formula; space group; case; method; remark; result; experimental value
amorphous Ti61Hf39 oxide; -; -; r2SCAN+rVV10; a learned potential made the glass; "vibrational contribution to the entropy at room temperature 2.19 k_B per atom; zero-point energy 72.4 meV atom⁻¹"; -
SrCaCr2O8; I-4m2; -; r2SCAN meta-GGA; -; "S_vib(50 K) 22 J/(mol K); S_vib(100 K) 76 J/(mol K); S_vib(200 K) 178 J/(mol K); S_vib(298 K) 258 J/(mol K); S_vib(600 K) 431 J/(mol K); S_vib(1000 K) 574 J/(mol K)"; -
Al3AuCa3; C2/m, no. 12; -; r2SCAN meta-GGA; -; "energy above the ground-state hull 62 meV atom⁻¹; cohesion energy 3.36 eV atom⁻¹; D(EF) 0.64 per eV per atom; bare electronic specific heat coefficient γ 10.50 mJ/(mol K²); density 3.71 g cm⁻³; heat of formation with spin-orbit effects included -0.450 eV atom⁻¹"; -
GaY5S4; I4/m, no. 87; element: Y; r2SCAN, harmonic, at constant volume; -; Cv (r2SCAN, harmonic, T = 298 K) 232 J/(mol K); -
Ru5TaSi4; P4/mmm, no. 123; -; PBEsol+DMFT; -; electronic specific heat coefficient 8.59 mJ/(mol K²); -
GaAuGe; F-43m, no. 216; -; r2SCAN meta-GGA; -; "energy above the ground-state hull 128 meV atom⁻¹; cohesion energy 3.40 eV atom⁻¹; D(EF) 0.28 per eV per atom; bare electronic specific heat coefficient γ 1.98 mJ/(mol K²); density 9.63 g cm⁻³; heat of formation with spin-orbit effects included -0.044 eV atom⁻¹"; -
CdZn4O5; Cmc21; -; a learned potential, harmonic, on a structure that the potential relaxed and DFT didn't; -; "first phononic band gap edge ratio from a machine-learned interatomic potential (upper/lower, 1 when there is no gap) 1.26; zero-point energy from a machine-learned potential 59.3 meV atom⁻¹; vibrational entropy at 298 K from a machine-learning potential 224 J/(mol K)"; -
InZn2Cu; P21/m, no. 11; -; r2SCAN meta-GGA; -; "energy above the ground-state hull 111 meV atom⁻¹; cohesion energy 2.28 eV atom⁻¹; D(EF) 0.29 per eV per atom; bare electronic specific heat coefficient γ 2.72 mJ/(mol K²); density 7.86 g cm⁻³"; -
rocksalt InTe; -; -; r2SCAN+rVV10; -; "energy above the ground-state hull 48 meV atom⁻¹; cohesion energy 2.97 eV atom⁻¹; D(EF) 0.45 per eV per atom; bare electronic specific heat coefficient γ 2.10 mJ/(mol K²); density 6.79 g cm⁻³; heat of formation with spin-orbit effects included -0.385 eV atom⁻¹"; InTe (I4/mcm): density 6.29 g/cm³ (298 K), formation enthalpy -17.2 kcal/mol (298 K)
In4Rh2Ru; I4/mmm, no. 139; -; r2SCAN meta-GGA; -; "energy above the ground-state hull 28 meV atom⁻¹; cohesion energy 4.19 eV atom⁻¹; D(EF) 0.43 per eV per atom; bare electronic specific heat coefficient γ 7.14 mJ/(mol K²); density 9.88 g cm⁻³"; -
rock-salt HfN; Fm-3m; -; a learned potential, harmonic, on a structure that the potential relaxed and DFT didn't; -; "first phononic band gap edge ratio from a machine-learned interatomic potential (upper/lower, 1 when there is no gap) 2.84; zero-point energy from a machine-learned potential 60.9 meV atom⁻¹; vibrational entropy at 298 K from a machine-learning potential 44.4 J/(mol K)"; standard entropy 45 J/(mol K) (298 K)
BaY2O4; Pnma; -; r2SCAN meta-GGA; -; "equilibrium volume at room temperature 15.76 A^3/atom; density at room temperature 5.71 g cm⁻³; bulk modulus without zero-point or thermal effects 124 GPa; bulk modulus B at 0 K 121 GPa; bulk modulus B at room temperature 119 GPa; constant-pressure heat capacity at room temperature 150.5 J/(mol K)"; -
Pd2RhY4; R-3m, no. 166; -; r2SCAN meta-GGA; -; "energy above the ground-state hull 70 meV atom⁻¹; cohesion energy 5.05 eV atom⁻¹; D(EF) 0.53 per eV per atom; bare electronic specific heat coefficient γ 8.82 mJ/(mol K²); density 6.74 g cm⁻³"; -
Al3CuTi2; R-3m, no. 166; -; PBEsol+DMFT; -; electronic specific heat coefficient 19.218 mJ/(mol K²); -
CuTiAs2; P4/nmm, no. 129; -; r2SCAN meta-GGA; -; "energy above the ground-state hull 82 meV atom⁻¹; cohesion energy 4.03 eV atom⁻¹; D(EF) 0.47 per eV per atom; bare electronic specific heat coefficient γ 4.44 mJ/(mol K²); density 6.97 g cm⁻³"; -
Ni3Sc4C5; C2/m, no. 12; -; r2SCAN meta-GGA; -; "energy above the ground-state hull 100 meV atom⁻¹; cohesion energy 6.08 eV atom⁻¹; D(EF) 0.37 per eV per atom; bare electronic specific heat coefficient γ 10.3 mJ/(mol K²); density 4.59 g cm⁻³"; -
In2RhPt; P4/mmm, no. 123; -; PBEsol+DMFT; -; electronic specific heat coefficient 3.404 mJ/(mol K²); -
NiGeTe; P21/c, no. 14; -; r2SCAN meta-GGA; -; "energy above the ground-state hull 33 meV atom⁻¹; cohesion energy 3.77 eV atom⁻¹; D(EF) 0.23 per eV per atom; bare electronic specific heat coefficient γ 1.62 mJ/(mol K²); density 7.52 g cm⁻³; heat of formation with spin-orbit effects included -0.170 eV atom⁻¹"; -
Au9Ti; C2/m, no. 12; -; PBEsol+DMFT; -; electronic specific heat coefficient 12.14 mJ/(mol K²); -
ZnCu2Ti3; P4/mmm, no. 123; -; r2SCAN meta-GGA; -; "energy above the ground-state hull 50 meV atom⁻¹; cohesion energy 4.02 eV atom⁻¹; D(EF) 0.40 per eV per atom; bare electronic specific heat coefficient γ 5.64 mJ/(mol K²); density 6.31 g cm⁻³"; -
Ba2Cu2O3; C2/m; -; r2SCAN meta-GGA; -; "heat capacity Cv at 50 K 57.4 J/(mol K); heat capacity Cv at 100 K 102.9 J/(mol K); heat capacity Cv at 200 K 137.2 J/(mol K); heat capacity Cv at 298 K 151.9 J/(mol K); heat capacity Cv at 600 K 167.3 J/(mol K); heat capacity Cv at 1000 K 171.5 J/(mol K)"; -
PtPdMgY; F-43m, no. 216; -; r2SCAN meta-GGA; -; "energy above the ground-state hull 82 meV atom⁻¹; cohesion energy 4.86 eV atom⁻¹; D(EF) 0.51 per eV per atom; bare electronic specific heat coefficient γ 4.84 mJ/(mol K²); density 9.18 g cm⁻³; heat of formation with spin-orbit effects included -0.932 eV atom⁻¹"; -
CuRhLa4; P21/m, no. 11; -; r2SCAN meta-GGA; -; "energy above the ground-state hull 43 meV atom⁻¹; cohesion energy 4.51 eV atom⁻¹; D(EF) 0.94 per eV per atom; bare electronic specific heat coefficient γ 13.26 mJ/(mol K²); density 6.70 g cm⁻³"; -
Co3K6Br14; P3, no. 143; -; r2SCAN+U+rVV10; -; "energy above the ground-state hull 66 meV atom⁻¹; D(EF) 0.51 per eV per atom; bare electronic specific heat coefficient γ 27.8 mJ/(mol K²); density 3.46 g cm⁻³"; -
Ca3CrZr4As8O32; I-42m, no. 121; element: Cr; harmonic phonons (r2SCAN, with PBEsol+U's Born charges); -; "high-to-low edge ratio of the lowest-lying vibrational band gap at the r2SCAN level (1 if no gap opens) 1.39; r2SCAN ZPE 75.0 meV atom⁻¹; phonon entropy at 298 K calculated with r2SCAN 869 J/(mol K); Cv (r2SCAN, harmonic, T = 298 K) 869 J/(mol K); r2SCAN Cr-projected mean phonon frequency ⟨ω⟩ 183 cm⁻¹; ⟨F⟩_Cr (r²SCAN) 133 N/m"; -
InY3Se2; Immm, no. 71; -; r2SCAN+rVV10; -; "energy above the ground-state hull 12 meV atom⁻¹; cohesion energy 5.09 eV atom⁻¹; D(EF) 0.20 per eV per atom; bare electronic specific heat coefficient γ 2.82 mJ/(mol K²); density 5.82 g cm⁻³"; -
Be2SiO4; I-42d, no. 122; -; r2SCAN, harmonic, at constant volume; -; Cv (r2SCAN, harmonic, T = 298 K) 94.5 J/(mol K); Be2SiO4 (phenacite, R-3): heat capacity 22.84 cal/(mol K) (298 K)
ZrCuNaTe2S; C2/m, no. 12; -; r2SCAN meta-GGA; -; "energy above the ground-state hull 30 meV atom⁻¹; cohesion energy 4.07 eV atom⁻¹; D(EF) 0.11 per eV per atom; bare electronic specific heat coefficient γ 1.62 mJ/(mol K²); density 5.26 g cm⁻³; heat of formation with spin-orbit effects included -1.035 eV atom⁻¹"; -
RuPrGe; P4/nmm, no. 129; -; r2SCAN meta-GGA; -; "energy above the ground-state hull 0.0 meV atom⁻¹; D(EF) 0.74 per eV per atom; bare electronic specific heat coefficient γ 5.25 mJ/(mol K²); density 8.08 g cm⁻³"; -
L12 ScAl3; Pm-3m; -; r2SCAN meta-GGA; -; "constant-pressure heat capacity at room temperature 90.8 J/(mol K); gravimetric heat capacity (T = 300 K) 0.722 J/g·K; Cel 0.8 J/(mol K)"; -
InGa3P2As2; P-4m2; -; r2SCAN meta-GGA; -; "lowest zone-center optical phonon frequency (negative if imaginary) 54.09 cm⁻¹; αV/3 (300 K) 5.680 10⁻⁶/K; Gruneisen gamma at room temperature 0.767; constant-pressure heat capacity (Cp) at room temperature 182.24 J/(mol K); S(298.15 K) 243.60 J/(mol K)"; -
Ca7Sr6; R-3m, no. 166; -; r2SCAN meta-GGA; -; "energy above the ground-state hull 7 meV atom⁻¹; cohesion energy 1.95 eV atom⁻¹; D(EF) 0.59 per eV per atom; bare electronic specific heat coefficient γ 18.1 mJ/(mol K²); density 2.04 g cm⁻³"; -